brucite MgH2O2 in P-3m1, #164 by PBEsol+D3 -> conventional cell volume 37.51 Å³, number of formula units Z 1
NpSbTe in P4/nmm by r2SCAN+rVV10 -> unit cell volume 173.3 Å³, number of formula units Z 2
Li2O in Fm-3m by r2SCAN -> conventional cell volume (Z = 4) 95.62 Å³, volume per atom 7.968 Å³
tetragonal Ba2Ag3In4Sn in P-4m2, #115 by r2SCAN -> unit-cell volume (Z = 1) 276.0 Å³
rhombohedral PbSb2Te4 in R-3m, #166 by r2SCAN+rVV10 -> cell volume V (hexagonal axes, Z = 3) 697.4 Å³
orthorhombic CaSc2TiO6 in Imm2, #44 by rigid-ion Morse (force field) -> cell volume 244.3 Å³, number of formula units Z 2
CdPb3SSeTe2 in Fmmm by PBEsol -> volume of the conventional unit cell (64 atoms) 1926 Å³
LaOBr in P4/nmm by PBEsol -> volume of the unit cell 124.1 Å³, number of atoms in the cell 6
tetragonal Ti4ON4 in I4/mmm, #139 by r2SCAN -> volume of the unit cell (18 atoms) 181.3 Å³
orthorhombic Pb2CdS3 in Cmcm, #63 by HSE06 -> unit cell volume 593.6 Å³, number of atoms in the cell 24, volume per atom 24.73 Å³
cubic Mo3Pd in Pm-3n, #223 by HISS -> unit cell volume 119.9 Å³, number of formula units Z 2
hexagonal CdMgPt4 in P-6, #174 by SevenNet-0 (machine-learned potential) -> conventional cell volume (6 atoms) 98.83 Å³